{"formula": "Cs2SrSn2Se2S2", "sg": "C2/m", "xc": "DFT-HSE06", "conventional cell volume [Å³]": 620.3, "number of formula units Z": 2}
{"formula": "Cs1 Sc1 Se1 Te1", "sg": "C2/c, No. 15", "xc": "r2SCAN+rVV10", "conventional cell volume (64 atoms) [Å³]": 2513}
{"formula": "NiPdGe", "sg": "P-62m", "xc": "DFT-PBEsol", "conventional cell volume [Å³]": 119.1, "number of formula units Z": 3}
{"formula": "Cs1 Ge1 Rb1 Se3", "sg": "C2/m, No. 12", "xc": "r2SCAN+rVV10", "conventional cell volume (Z = 4) [Å³]": 844.8, "volume per atom [Å³]": 35.20}